Calculated properties

Dilute O on the N site in cubic C1 N7 Ti8 (Fm-3m, no. 225) was studied in r2SCAN (remark: with a chemical potential of -2.92 eV for the replaced atom), where its heat of solution with respect to the pure elemental solute equals -4.80 eV.
An isolated Si solute atom in orthorhombic lithium ytterbium antimonide (LiYbSb) (Pnma, no. 62) was studied in r2SCAN (remark: it replaces Sb; with a chemical potential of -3.17 eV for the replaced atom), where its heat of solution with respect to the pure elemental solute equals -1.82 eV.
Within r2SCAN, an isolated P solute atom in monoclinic nickel palladium silicide (NiPdSi2) (P2_1/m, no. 11) (remark: it replaces Si; with a chemical potential of -0.09 eV for the replaced atom) is found to have a heat of solution with respect to the pure elemental solute of 0.16 eV.
Within r2SCAN, an isolated Si solute atom in rhombohedral yttrium nickel boride (YNi12B6) (R-3m, no. 166) (remark: it replaces B; with a chemical potential of -0.95 eV for the replaced atom) is found to have a heat of solution with respect to the pure elemental solute of -0.85 eV.
Within r2SCAN, an isolated P solute atom in orthorhombic nickel digermanide (Cmce, no. 64) (remark: it replaces Ge; with a chemical potential of 0.0 eV for the replaced atom) is found to have a heat of solution with respect to the pure elemental solute of 0.12 eV.
An isolated Au solute atom in AlB2-type tantalum diboride was studied in r2SCAN (remark: it replaces B; with a chemical potential of -0.46 eV for the replaced atom), where its heat of solution with respect to the pure elemental solute equals 3.77 eV.
Within r2SCAN, a dilute Cu solute in SrCo2Al9 (P6/mmm) (remark: it replaces Co; with a chemical potential of -1.75 eV for the replaced atom) is found to have a heat of solution with respect to the pure elemental solute of -0.35 eV.